Task: estimate the r2SCAN + SOC result for free carriers (electrons) in LiSbS2 (space group C2/c, No. 15) (remark: The undoped crystal's own electrons and holes change the coefficient by 10 μV/K or more up to 10¹⁸ per cm³ at 600 K and up to 10¹⁹ at 900 K, and the second set's often at heavier doping and lower temperature too. Those values hang on the gap, and on giving electrons and holes the same relaxation time. r2SCAN usually makes a gap too narrow. HSE06 gives these bands a gap of 0.92 eV).
Answer: maximum power factor divided by relaxation time at 300 K 20 ×10¹⁰ W/(m K² s), maximum power factor divided by relaxation time at 600 K 55 ×10¹⁰ W/(m K² s) and maximum power factor divided by relaxation time at 900 K 94 ×10¹⁰ W/(m K² s)

Q: What does DFT-LDA give for Te4Sb3AsCl4 (space group Cm) (-3% biaxial strain in the (001) plane)?
A: The volume per atom is 27.9 A^3/atom.

Task: estimate the HSE result for Ba6Sn2NF (space group Fm-3m).
Answer: theoretical band-gap energy (incl. SOC) 0.00 eV

Q: What does r2SCAN with HSE06 band edges give for S on O's site in β-B2O3 (space group Cmc21) (site 4a at 0 0.25 0.93)?
A: The emission FWHM at 300 K for electron capture in charge state +1 is 0.84 eV.

Task: estimate the r²SCAN result for AgCdVO4 (space group Pnma, No. 62).
Answer: B0 105 GPa

Task: estimate the r²SCAN result for CmRuCu (space group Imma, No. 74).
Answer: occupation number n_6d per Cm atom 2.4, occupied Cm 6d band center relative to the Fermi level -2.68 eV, occupation number n_5f per Cm atom 7.1, occupied Cm 5f band center relative to the Fermi level -3.26 eV, Ru 4d orbital occupancy per atom 7.4 and barycentre of the filled part of the Ru 4d band referenced to the Fermi energy -2.27 eV

Q: What does r²SCAN give for URuGa (space group P-62m, No. 189)?
A: The plasma energy ħω_p is 2.47 eV, the root mean square (RMS) electron velocity on the Fermi surface is 2.16 ×10⁵ m/s, the ρ0 × λ is 20.2 ×10⁻¹⁶ Ω m², the ħω_p,min is 2.43 eV, the max. plasma freq. is 2.55 eV and the ρ0λ along the best axis is 16.3 ×10⁻¹⁶ Ω m².

Q: What does r2SCAN+rVV10 give for Rb2YPaTe4 (space group P2/m, No. 10)?
A: The nearest-neighbour Y–Te distance is 3.11 Å, the nearest-neighbour Pa–Te distance is 3.15 Å and the nearest-neighbour Rb–Te distance is 3.58 Å.

Q: What does r²SCAN give for Cr5Ge3 (space group I4/mcm, No. 140)?
A: The phonon cut-off frequency ν_max is 279 cm^-1, the average phonon frequency ⟨ω⟩ is 166 cm^-1, the Debye characteristic temperature from the first moment of the phonon spectrum is 318 K, the widest gap in the phonon density of states is 0 cm^-1, the zero-point energy correction is 30.9 meV per atom and the gravimetric heat capacity at constant volume (298 K) is 0.394 kJ/(kg K).

Task: estimate the r2SCAN+U result for Sr3MnFeO7 (space group I4mm, No. 107).
Answer: theoretical direct band gap 0.27 eV

Task: estimate the r2SCAN+rVV10 result for Tb5CoSb2 (space group Pnma, No. 62).
Answer: volume per atom 26.1 A^3/atom

Q: What does r2SCAN+rVV10 give for C14H4N4F6 (space group P-1, No. 2)?
A: The electron DOS effective mass is 7.4 m₀, the conduction band effective density of states Nc at 300 K is 5e+20 cm^-3, the ΔE to next CB is 1.14 eV, the valence-band hole effective mass is 2.4 m₀, the hole DOS effective mass is 7.5 m₀ and the effective density of states at the valence band edge at 300 K is 5.2e+20 cm^-3.

Q: What does r2SCAN shifted to the HSE06 gap give for Ba2UO2(PO4)2 (space group P-1)?
A: The n(589 nm) at 50° from the a axis is 1.72, the principal refractive index at 589 nm (axis inclined 38° to c) is 1.73 and the refractive index at 589 nm in a direction 25° from the b axis is 1.79.

Q: What does r²SCAN give for PbHoCuSe3 (space group Pnma, No. 62)?
A: The VB1–VB2 splitting is 0.00 eV.

Q: What does r2SCAN+rVV10 give for the (001) surface of alpha-SnO (space group P4/nmm) (ending in Sn over 2 O)?
A: The cleavage energy is 32.8 meV/Å^2 and the mean in-plane tensile surface stress is 0.5 N/m.

Task: estimate the HSE result for a disordered solid solution of SrGd0.25Y1.75O4 (space group Pnma, No. 62).
Answer: theoretical E_gap 5.24 eV

Task: estimate the r²SCAN result for LaYNi2P2 (space group P-3m1, No. 164).
Answer: bulk resistivity times mean free path along the axis where the product is largest 50.1 ×10⁻¹⁶ Ω m²

Q: What does r²SCAN give for BiNiSe (space group Pmn21, No. 31)?
A: The elastic stiffness C44 is 48.1 GPa, the elastic stiffness C55 is 36.3 GPa and the elastic stiffness C66 is 36.5 GPa.

Task: estimate the r²SCAN result for Cs2Ag2PbF6 (space group C2/m, No. 12).
Answer: nearest-neighbour Ag–F distance 2.17 Å, nearest-neighbour Pb–F distance 2.44 Å and nearest-neighbour Cs–F distance 2.95 Å

Task: estimate the HSE result for Ba2Al2Bi3 (space group C2/m).
Answer: theoretical band-gap energy (incl. SOC) 0.00 eV

Task: estimate the r2SCAN+rVV10 result for Rb2CuBr3Cl (space group Amm2, No. 38) (remark: not the ground state).
Answer: magnetic moment 0.14 μ_B/atom

Q: What does r²SCAN give for CeY4N5 (space group I4/m, No. 87)?
A: The E_f is -1.90 eV atom⁻¹.

Task: estimate the r²SCAN result for Y6ZnSe5 (space group C2/m, No. 12).
Answer: shear modulus 45.6 GPa, elastic modulus (E) 113 GPa, ν 0.24, mass density 5.66 g/cm^3, B 73.3 GPa and elastic anisotropy (universal index) 0.92

Task: estimate the GGA-PBEsol result for LuNiZn4 (space group P-6m2).
Answer: E_f -0.33 eV atom⁻¹